First-principles data

monoclinic barium iridate (C2/m); DFT-r2SCAN; resistivity times mean free path along worst axis: 452 ×10⁻¹⁶ Ω m²
Al₈C₃N₄ (R-3m); DFT-r2SCAN; thermal expansion at 300 K (a): 3.5 ppm/K; thermal expansion at 300 K (b): 3.5 ppm/K; thermal expansion at 300 K (c): 5.9 ppm/K
Sc₅Si₂ (C2/m); DFT-r2SCAN; volume: 22 Å³ per atom
Nb6Pd5Au (Immm); DFT-r2SCAN; unscreened plasma energy of free electrons: 5.97 eV; least unscreened plasma energy over polarisations: 5.91 eV; lowest plasmon: 12.79 eV; plasmonic quality −ε1/ε2 at 633 nm: 0.74; sunlight absorbed by an opaque piece: 33 %; daylight through a 10 nm film: 24 %
As₄Ca₃Pt₂Zn₂ (P-3m1); DFT-r2SCAN; electrons per atom (filled shells, As 4p): 4.5; band centre from the Fermi level (filled shells, As 4p): -2.91 eV
Al₄AsPSb₂ (I-42m); DFT-r2SCAN; volume: 25 Å³ per atom
CoFeIn₂La₆ (I4mm), (001) face, terminated by Fe over La₄Co and, on the other side, terminated by La₂In₂ over La₄Co; DFT-r2SCAN; mean surface energy: 0.75 J/m²; mean tensile surface stress averaged over directions: 1.0 N/m
Cs₂Ni₄SSe₃ (Amm2); DFT-HSE06 (remark: doubtful: it relaxed to a cell whose proportions differ from the given one's by over 8%); calculated smallest direct gap: 0.732 eV
NiO (nickel(II) oxide) (Fm-3m); PBE+U; elastic constant C33: 326 GPa; elastic constant C44: 86.4 GPa; elastic constant C66: 86.4 GPa [observed: C44 = 105 GPa (NaCl-type, 296 K)]
B₆Mo₂Ta₃ (Cmmm); DFT-r2SCAN; interband ε2 (3 eV): 16; interband ε2 (5 eV): 12
GeSiTa₂Zr₂ (P4mm); vdW-DF3-opt1 (remark: doubtful: it includes the strain energy of another functional's geometry); energy of formation: -0.3 eV per atom
BS₃Tl₃ (P2₁/m); GW (G₀W₀@r2SCAN); calculated least direct gap: 2.47 eV; quasiparticle weight at valence top: 0.76; quasiparticle weight at conduction bottom: 0.80; calculated band gap with spin-orbit coupling: 2.09 eV; calculated least direct gap with spin-orbit coupling: 2.32 eV